We ran r²SCAN+rVV10 on C6H4BClF3NO2 (space group C2/c, No. 15) and found that its C 2p orbital occupancy per atom is 2.5, its occupied C 2p band centre relative to the VBM is -4.83 eV, its H 1s orbital occupancy per atom is 0.5, its occupied H 1s band centre relative to the VBM is -5.80 eV, its B 2p orbital occupancy per atom is 1.3 and its occupied B 2p band centre relative to the VBM is -4.35 eV.
When LaN4Y3 (space group P2/c, No. 13) is calculated with DFT (r2SCAN), the elastic modulus c44 is 101 GPa, the elastic modulus c55 is 106 GPa, the elastic modulus c66 is 107 GPa, the elastic modulus c15 is 2.5 GPa, the elastic modulus c25 is -3.6 GPa and the elastic modulus c35 is 0.5 GPa.
When Ba3MgSn (space group P21/c) is calculated with DFT (r2SCAN), the plasma frequency is 1.38 eV, the Fermi velocity vF (rms) is 2.33 ×10⁵ m/s, the ρλ is 64.2 ×10⁻¹⁶ Ω m², the smallest intraband plasma frequency is 0.95 eV, the largest principal plasma frequency is 1.71 eV and the figure of merit ρλ along the optimal transport axis is 44.0 ×10⁻¹⁶ Ω m².
When Ce2La3N6Pu (space group C2/m, No. 12) is calculated with DFT (r2SCAN), the Ce 4f orbital occupancy per atom is 1.0, the EF-referenced center of mass of the occupied Ce 4f partial DOS is -1.16 eV, the Pu 6d orbital occupancy per atom is 1.6, the EF-referenced center of mass of the occupied Pu 6d partial DOS is -2.83 eV, the Pu 5f orbital occupancy per atom is 5.0 and the EF-referenced center of mass of the occupied Pu 5f partial DOS is -1.41 eV.
When BaC2Ge (space group Cmcm, No. 63) is calculated with DFT (r2SCAN), the E_form is -0.4 eV per atom.
We ran r²SCAN with spin–orbit coupling on CoFeIr3 (space group R3m, No. 160) and found that its μ_orb of Fe (spins ∥ c) is 0.083 μ_B.
We ran r²SCAN with spin–orbit coupling on conduction electrons in AlGeLi (space group F-43m, No. 216) (remark: The undoped crystal's own electrons and holes change the coefficient by 10 μV/K or more up to 10¹⁸ per cm³ at 300 K, up to 10¹⁹ at 600 K and up to 10²⁰ at 900 K, and the second set's often at heavier doping and lower temperature too. Those values, of which some even have their sign reversed, hang on the gap, and on giving electrons and holes the same relaxation time. r2SCAN usually makes a gap too narrow. HSE06 gives these bands a gap of 0.35 eV) and found that its Seebeck coefficient at 900 K and a carrier concentration of 1e+18 cm⁻³ is 8 μV/K, its Seebeck coefficient at 900 K and a carrier concentration of 1e+19 cm⁻³ is -69 μV/K, its Seebeck coefficient at 900 K and a carrier concentration of 1e+20 cm⁻³ is -180 μV/K and its Seebeck coefficient at 900 K and a carrier concentration of 1e+21 cm⁻³ is -70 μV/K.
We ran DFT (r2SCAN) on Ba4O12Ru3Y (space group Cm, No. 8) and found that its hole effective mass along [010] is 9.7 m0 and its hole mass 7° off [101] is 37 m0.